Task: estimate the PBEsol+DMFT at 600 K, paramagnetic result for CsCrF3 in P3121 (double counting: following, kelvin: 600).
Answer: largest long-lived local moment along one axis in paramagnetic DMFT 3.9 μ_B and largest instantaneous local magnetic moment along one axis from DMFT 3.95 μ_B

Q: What does PBEsol+DMFT at 600 K, paramagnetic give for BeMnF4 in I4_1/a (double counting: following, kelvin: 600)?
A: The largest long-lived local moment along one axis in paramagnetic DMFT is 4.9 μ_B and the largest instantaneous local magnetic moment along one axis from DMFT is 4.94 μ_B.

Task: estimate the PBEsol+DMFT at 600 K, paramagnetic result for K2FeO3 in Cmcm (double counting: following, kelvin: 600).
Answer: largest long-lived local moment along one axis in paramagnetic DMFT 3.6 μ_B and largest instantaneous local magnetic moment along one axis from DMFT 3.82 μ_B

Q: What does PBEsol+DMFT at 600 K with a fixed double counting, paramagnetic give for RbMnFeS3 in C222_1 (double counting: fixed, kelvin: 600)?
A: The largest long-lived local moment along one axis in paramagnetic DMFT is 3.4 μ_B and the largest instantaneous local magnetic moment along one axis from DMFT is 3.66 μ_B.

Task: estimate the PBEsol+DMFT at 600 K, paramagnetic result for Li2FeO3 in C2/m (double counting: following, kelvin: 600).
Answer: largest long-lived local moment along one axis in paramagnetic DMFT 3.8 μ_B and largest instantaneous local magnetic moment along one axis from DMFT 3.93 μ_B

Q: What does PBEsol+DMFT at 600 K, paramagnetic give for K5Ag3F12 in R-3 (double counting: following, kelvin: 600)?
A: The largest long-lived local moment along one axis in paramagnetic DMFT is 1.8 μ_B and the largest instantaneous local magnetic moment along one axis from DMFT is 1.88 μ_B.

Task: estimate the PBEsol+DMFT at 300 K, paramagnetic result for Na6PdI6Br2 in Fm-3m (double counting: following, kelvin: 300).
Answer: largest long-lived local moment along one axis in paramagnetic DMFT 1.1 μ_B and largest instantaneous local magnetic moment along one axis from DMFT 1.28 μ_B

Q: What does PBEsol+DMFT at 600 K with a fixed double counting, paramagnetic give for Na6PdI8 in Fm-3m (double counting: fixed, kelvin: 600)?
A: The largest long-lived local moment along one axis in paramagnetic DMFT is 0.8 μ_B and the largest instantaneous local magnetic moment along one axis from DMFT is 1.10 μ_B.